r2SCAN+rVV10 gives cubic Cs4 Se4 Sn1 (space group P-43n, no. 218) a total spin moment of 0.00 μB per formula unit.
HSE gives tetragonal Ga1 Mo1 O4 (space group I41md, no. 109) (remark: other calculations of this phase find no net moment) a total spin moment of 1.00 μB/formula unit.
GGA-PBE predicts that cubic Ni4 Ta1 Ti1 (space group F-43m, no. 216) (remark: another spin order may be lower) has a magnetic moment of 0.64 μB per formula unit.
r²SCAN predicts that trigonal Na1 Te6 Zr3 (space group P-31m, no. 162) has a total magnetic moment of 0.00 μB per formula unit.